Computed values

BiMnWO6 (space group Cc) by r2SCAN+U -> isochoric heat capacity (50 K) 36.9 J/(mol K), isochoric heat capacity (100 K) 79.2 J/(mol K), isochoric heat capacity (200 K) 140.4 J/(mol K), isochoric heat capacity (298 K) 173.7 J/(mol K), isochoric heat capacity (600 K) 208.8 J/(mol K), isochoric heat capacity (1000 K) 218.7 J/(mol K)
CrPd12Sb3 (space group P4/mmm) by r²SCAN -> energy above hull 38 meV/atom, cohesive energy 4.09 eV/atom, states at Fermi level 0.30 per eV per atom, unenhanced Sommerfeld coefficient 11.2 mJ/(mol K²), density 11.05 g/cm³, formation energy with spin-orbit coupling -0.316 eV/atom
tetragonal BiCrSnO6 (space group P42nm) by r2SCAN+U -> vibrational entropy (50 K) 8.1 J/(mol K), vibrational entropy (100 K) 36.0 J/(mol K), vibrational entropy (200 K) 102.6 J/(mol K), vibrational entropy (298 K) 162.9 J/(mol K), vibrational entropy (600 K) 296.1 J/(mol K), vibrational entropy (1000 K) 405.0 J/(mol K)
tetragonal Mg3Ni4Al (space group P4/mmm) by r²SCAN -> energy above hull 45 meV/atom, cohesive energy 3.67 eV/atom, states at Fermi level 0.39 per eV per atom, unenhanced Sommerfeld coefficient 7.44 mJ/(mol K²), density 5.26 g/cm³
triclinic Sr8CuZn2 (space group P-1) by r²SCAN -> energy above hull 72 meV/atom, cohesive energy 1.94 eV/atom, states at Fermi level 0.81 per eV per atom, unenhanced Sommerfeld coefficient 20.9 mJ/(mol K²), density 3.04 g/cm³
TiFe3Al2 (space group P4/mmm) by PBEsol+DMFT -> electronic heat capacity coefficient γ 30.144 mJ/(mol K²)
orthorhombic HgGa2S2 (space group Pnnm) by PET-MAD, harmonic, at constant volume, on a structure that the potential relaxed and DFT didn't -> harmonic heat capacity at 298 K by a learned potential 115.0 J/(mol K)
hexagonal FeAl2Si (space group P63/mmc) by PBEsol+DMFT -> electronic heat capacity coefficient γ 3.640 mJ/(mol K²)
D022 vanadium trialuminide (VAl3) (space group I4/mmm), -1% biaxial strain in the (110) plane by PBEsol+DMFT -> electronic heat capacity coefficient γ 2.888 mJ/(mol K²)
hexagonal YNi2Ir3 (space group P6/mmm) by r²SCAN -> energy above hull 11 meV/atom, cohesive energy 6.24 eV/atom, states at Fermi level 0.77 per eV per atom, unenhanced Sommerfeld coefficient 10.86 mJ/(mol K²), density 13.89 g/cm³, formation energy with spin-orbit coupling -0.457 eV/atom
Ca3La5 (space group P4/mmm) by r²SCAN -> cohesive energy 3.24 eV/atom, states at Fermi level 1.01 per eV per atom, unenhanced Sommerfeld coefficient 19.12 mJ/(mol K²), density 4.19 g/cm³
monoclinic cobalt metagermanate (CoGeO3) by r2SCAN+U -> vibrational entropy (50 K) 4.0 J/(mol K), vibrational entropy (100 K) 20.0 J/(mol K), vibrational entropy (200 K) 57.5 J/(mol K), vibrational entropy (298 K) 90.5 J/(mol K), vibrational entropy (600 K) 163.5 J/(mol K), vibrational entropy (1000 K) 224.0 J/(mol K)